Formula; Space group; System; Theory; Remark; Workfunction [eV]
AlY2 (101); #62; Al termination above Y and 2 Y; r²SCAN; -; 3.41
ordered CoGa0.5Al0.5 (331); #225; -; r²SCAN; -; 4.68
Pt8Ge (301); #139; -; r²SCAN; -; 5.55
half-Heusler RuVSb (111); #216; Sb termination above Ru; r²SCAN; -; 4.67
ordered GaP0.5As0.5; -; thin film exposing the (0001) face, about 13 Å thick, with Al for the outermost Ga; WC; doubtful; 3.92
AlZnCu4 (010); #12; 3.5 Å film; r2SCAN+D3(BJ); -; 4.48
B2 iron rhodium (100); -; Fe termination above Rh; r²SCAN; -; 3.57
LaPt2In7; I4/mmm; (103) surface, ending in La over In; r²SCAN; -; 3.09
Sc5SeS5 (100); #12; 16.4 Å film; HISS; -; 3.23
Ag3Au2 (100); #43; 9.7 Å film; LDA; -; 5.17
GaTh2 (211); #140; Ga termination above Th; r²SCAN; -; 3.45
ThCr2Si2-type TlCo2S2; I4/mmm; (001) surface; r²SCAN; -; 3.32
Zn6HfSc5 (010); #65; 20.9 Å film; mBEEF; -; 3.89
La2AuGe; Fm-3m; (110) surface, 10.5 Å film; r2SCAN+SOC; -; 2.89
Ni4Cu3CaO12 (100); #204; -; r²SCAN; -; 5.83
YAl2Ge2; P-3m1; (0001) surface, ending in Al over Ge; r²SCAN; -; 4.13